Computed values

Formula & Symmetry & System & lab value & Method & Remark & Result \\
\hline
tetragonal Cu3 Sb1 Se4 & I-42m & substitutional silicon on the antimony site, 1 out of 4 & - & PBE & - & ΔE_sub -0.79 eV \\
rock-salt calcium selenide & - & - & density 3.77 g/cm³ (B1), cohesive energy 185 kcal/mol, or 4.01 eV per atom & r2SCAN+rVV10 & - & density 3.84 g/cm3; decomposition energy ΔEd (compound minus competing phases) -394 meV atom⁻¹; cohesion energy 4.79 eV per atom \\
cubic Ba1 Bi1 Hf1 K1 O6 & F-43m & - & - & r2SCAN & - & net magnetic moment μ 0.00 Bohr magnetons per atom \\
rhombohedral Ba2 Cl1 N1 & R-3m & - & - & WC & - & calculated VBM–CBM gap 0.90 eV \\
tetragonal In1 Sc1 & P4/mmm & - & - & r2SCAN & - & elastic shear modulus 40 GPa; Young's modulus of elasticity 100 GPa \\
HfMoN2 & P-6m2 & at 6 GPa & - & MACE-MPA-0 (machine-learned potential) & without LO-TO splitting & highest optical phonon frequency at Γ 460 cm⁻¹ \\
MgZn2Se2Te & P3m1 & - & - & PET-OMAD-S (machine-learned potential) & - & bulk modulus K 51 GPa \\
AgInSe & P4/nmm & - & - & HSE06 & - & calculated Eg^dir 0.65 eV \\
tetragonal Mo2 Ti1 & I4/mmm & - & - & r2SCAN+D4 & - & density 8.51 g/cm3; decomposition energy ΔEd (compound minus competing phases) -19 meV atom⁻¹; electronic DOS g(EF) 0.70 per eV per atom \\
Na2Mn5Ge2O10 & C2 & - & - & r2SCAN+U & - & density 3.98 g/cm3; decomposition energy ΔEd (compound minus competing phases) 74 meV atom⁻¹ \\
tetragonal Ga1 Hg1 Pt1 & P4/nmm & - & - & r2SCAN & - & bulk modulus K 105 GPa \\
MgPt2 & Pnma & - & - & r2SCAN & - & density 14.93 g/cm3; decomposition energy ΔEd (compound minus competing phases) 18 meV atom⁻¹; cohesion energy 5.06 eV per atom; electronic DOS g(EF) 0.43 per eV per atom \\
TiHfCO & P4/mmm & - & - & SevenNet-0 (machine-learned potential) & - & softest optical mode frequency at q = 0 (negative if unstable) 106.6 cm⁻¹ \\
cubic F6 La1 Sc1 & Fm-3m & - & - & r2SCAN+U & - & E_f -4.30 eV per atom \\
monoclinic Fe2 O5 Rb6 & Cm & - & - & r2SCAN & - & density 4.02 g/cm3; decomposition energy ΔEd (compound minus competing phases) 0 meV atom⁻¹; cohesion energy 3.57 eV per atom \\
Cs3SbBr6 & R-3c & - & - & HSE06 & - & calculated VBM–CBM gap 3.91 eV \\
tetragonal copper aluminum oxide & P4_2/mmc & - & - & r2SCAN & - & E_f -2.13 eV per atom \\
SrGeF & Pnma & - & - & PET-MAD, harmonic, on a structure that the potential relaxed and DFT didn't & - & wavenumber of the lowest-lying q = 0 optical phonon computed with an ML potential (negative for an unstable mode) -59 cm⁻¹; highest zone-centre mode wavenumber from an ML force field neglecting LO/TO splitting 282 cm⁻¹; lowest cell-doubling zone-boundary phonon frequency (MLIP, imaginary modes shown as negative) -50 cm⁻¹; most negative phonon frequency (MLIP, 0 if no imaginary modes) -59 cm⁻¹; maximum phonon frequency (machine-learning potential) 291 cm⁻¹ \\
ArCs2PdBr6 & Fm-3m & - & - & r2SCAN+rVV10 & - & density 4.20 g/cm3; cohesion energy 2.51 eV per atom \\
trigonal Ba1 Mg2 Sb2 & P-3m1 & - & - & WC & - & calculated lowest direct bandgap 1.548 eV \\
La5Al8 & R3m & - & - & r2SCAN & - & E_f -0.40 eV per atom \\
monoclinic Br3 Cl3 Li4 Na2 & Cm & - & - & r2SCAN, of the electrons alone, at long wavelengths & - & index of refraction 1.553; birefringence 0.014 \\
orthorhombic B1 Na1 Pt1 & Pbam & wavelength: 413, thickness: 10 & - & r2SCAN & - & lowest plasma energy Ep over electric-field directions 2.87 eV; power reflection coefficient at 413 nm 38 %; quasi-static Q_LSPR (−ε1/ε2) at 413 nm 0.00; L* value 48; a* 0.00; b* -21 \\
trigonal diniobium carbide & P-3m1 & at a pressure of 6 GPa & - & PBEsol & - & ρλ figure of merit for basal-plane transport 16.88 10⁻¹⁶ Ω m²; ρ × λ parallel to the c axis 16.61 10⁻¹⁶ Ω m² \\